r²SCAN+U run on Tl2Ba2CaCu2O8 (I4/mmm) finished: Vzz at the Ca nucleus = -0.82 ×10²¹ V/m², EFG asymmetry parameter η at the Ca site = 0.00, magnitude of the Ca quadrupole coupling constant = 0.812 MHz, highest Ca NQR frequency = 0.174 MHz, Vzz at the Cu nucleus = -5.49 ×10²¹ V/m², EFG asymmetry parameter η at the Cu site = 0.00
r²SCAN+rVV10 run on ordered Cs0.2Rb0.8I (Immm) finished: Vzz at the Cs nucleus = 2.10 ×10²¹ V/m², EFG asymmetry parameter η at the Cs site = 0.78, magnitude of the Cs quadrupole coupling constant = 0.174 MHz, highest Cs NQR frequency = 0.035 MHz
r²SCAN+rVV10 run on CsRbCa2As2 (P4mm) finished: Vzz at the Cs nucleus = -2.58 ×10²¹ V/m², EFG asymmetry parameter η at the Cs site = 0.00, magnitude of the Cs quadrupole coupling constant = 0.214 MHz, highest Cs NQR frequency = 0.046 MHz, Vzz at the Rb nucleus = -1.66 ×10²¹ V/m², EFG asymmetry parameter η at the Rb site = 0.00
r²SCAN+U run on K3Cr3TiO8 (R-3m) finished: Vzz at the K nucleus = -6.56 ×10²¹ V/m², EFG asymmetry parameter η at the K site = 0.51, magnitude of the K quadrupole coupling constant = 9.57 MHz, highest K NQR frequency = 4.99 MHz, Vzz at the Cr nucleus = -1.46 ×10²¹ V/m², EFG asymmetry parameter η at the Cr site = 0.45
r²SCAN+rVV10 run on Sn3SeS2 (Immm) finished: Vzz at the Se nucleus = -2.27 ×10²¹ V/m², Vzz at the S nucleus = 0.49 ×10²¹ V/m², magnitude of the S quadrupole coupling constant = 0.819 MHz, highest S NQR frequency = 0.410 MHz
r2SCAN meta-GGA run on SrCePd2Sn4 (Amm2) finished: Vzz at the Sr nucleus = 2.69 ×10²¹ V/m², EFG asymmetry parameter η at the Sr site = 0.45, magnitude of the Sr quadrupole coupling constant = 19.9 MHz, highest Sr NQR frequency = 3.26 MHz
r²SCAN+rVV10 run on Mn3VSe8 (R-3m) finished: Vzz at the Mn nucleus = 0.81 ×10²¹ V/m², EFG asymmetry parameter η at the Mn site = 0.85, magnitude of the Mn quadrupole coupling constant = 6.47 MHz, highest Mn NQR frequency = 1.76 MHz, Vzz at the V nucleus = -2.43 ×10²¹ V/m², EFG asymmetry parameter η at the V site = 0.00
r²SCAN+U run on CsFeOsO6 (P312) finished: Vzz at the Cs nucleus = -7.56 ×10²¹ V/m², EFG asymmetry parameter η at the Cs site = 0.00, magnitude of the Cs quadrupole coupling constant = 0.627 MHz, highest Cs NQR frequency = 0.134 MHz, Vzz at the Fe nucleus = -0.64 ×10²¹ V/m², EFG asymmetry parameter η at the Fe site = 0.10
r²SCAN+rVV10 run on K2NaH2IO6·4H2O (P-1) finished: Vzz at the Na nucleus = -0.40 ×10²¹ V/m², EFG asymmetry parameter η at the Na site = 0.69, magnitude of the Na quadrupole coupling constant = 0.993 MHz, highest Na NQR frequency = 0.535 MHz, Vzz at the I nucleus = 8.31 ×10²¹ V/m², EFG asymmetry parameter η at the I site = 0.95
r2SCAN meta-GGA run on YMn2Se4 (Cmcm) finished: Vzz at the Y nucleus = 6.70 ×10²¹ V/m², EFG asymmetry parameter η at the Y site = 0.77, Vzz at the Mn nucleus = -3.40 ×10²¹ V/m², EFG asymmetry parameter η at the Mn site = 0.11, magnitude of the Mn quadrupole coupling constant = 27.1 MHz, highest Mn NQR frequency = 8.12 MHz
r2SCAN meta-GGA run on Mg5Rh6Bi (Cmmm) finished: Vzz at the Bi nucleus = 2.07 ×10²¹ V/m², EFG asymmetry parameter η at the Bi site = 0.97, magnitude of the Bi quadrupole coupling constant = 21.1 MHz, highest Bi NQR frequency = 3.23 MHz
r²SCAN+U run on inverse spinel CoGa2O4 (Imma) finished: Vzz at the Co nucleus = 10.8 ×10²¹ V/m², EFG asymmetry parameter η at the Co site = 0.78, magnitude of the Co quadrupole coupling constant = 109 MHz, highest Co NQR frequency = 21.9 MHz